First-principles data

| crystal | space group | method | result |
|---|---|---|---|
| Zr3NiSb7 | Pnma | DFT-r2SCAN | imaginary dielectric function ε2 (interband only) at 0.5 eV 37; imaginary dielectric function ε2 (interband only) at 0.75 eV 34; imaginary dielectric function ε2 (interband only) at 1 eV 33; imaginary dielectric function ε2 (interband only) at 1.25 eV 33; imaginary dielectric function ε2 (interband only) at 1.5 eV 28; imaginary dielectric function ε2 (interband only) at 2 eV 26 |
| Mg6Pd5As | Immm | DFT-r2SCAN | imaginary dielectric function ε2 (interband only) at 0.5 eV 102; imaginary dielectric function ε2 (interband only) at 0.75 eV 62; imaginary dielectric function ε2 (interband only) at 1 eV 42; imaginary dielectric function ε2 (interband only) at 1.25 eV 29; imaginary dielectric function ε2 (interband only) at 1.5 eV 22; imaginary dielectric function ε2 (interband only) at 2 eV 16 |
| Rb2NaMgF6 | Fm-3m | DFT-r2SCAN | imaginary dielectric function ε2 (interband only) at 3 eV 0.00; imaginary dielectric function ε2 (interband only) at 5 eV 0.00 |
| antifluorite Be2B | - | DFT-r2SCAN | imaginary dielectric function ε2 (interband only) at 0.5 eV 25; imaginary dielectric function ε2 (interband only) at 0.75 eV 11; imaginary dielectric function ε2 (interband only) at 1 eV 15; imaginary dielectric function ε2 (interband only) at 1.25 eV 11; imaginary dielectric function ε2 (interband only) at 1.5 eV 3.9; imaginary dielectric function ε2 (interband only) at 2 eV 0.89 |
| NaCl-type ThSb | - | r2SCAN+rVV10 | imaginary dielectric function ε2 (interband only) at 0.5 eV 10; imaginary dielectric function ε2 (interband only) at 0.75 eV 3.8; imaginary dielectric function ε2 (interband only) at 1 eV 2.6; imaginary dielectric function ε2 (interband only) at 1.25 eV 3.4; imaginary dielectric function ε2 (interband only) at 1.5 eV 4.4; imaginary dielectric function ε2 (interband only) at 2 eV 4.5 |
| Hf2Pt3Zn | P4mm | DFT-r2SCAN | imaginary dielectric function ε2 (interband only) at 0.5 eV 36; imaginary dielectric function ε2 (interband only) at 0.75 eV 12; imaginary dielectric function ε2 (interband only) at 1 eV 9.3; imaginary dielectric function ε2 (interband only) at 1.25 eV 13; imaginary dielectric function ε2 (interband only) at 1.5 eV 10; imaginary dielectric function ε2 (interband only) at 2 eV 13 |
| Ba6Ga2NF | Fm-3m | r2SCAN+rVV10 | imaginary dielectric function ε2 (interband only) at 3 eV 7.0; imaginary dielectric function ε2 (interband only) at 5 eV 3.9 |
| Sr2CaPd3As4 | P-4m2 | DFT-r2SCAN | imaginary dielectric function ε2 (interband only) at 3 eV 7.0; imaginary dielectric function ε2 (interband only) at 5 eV 6.8 |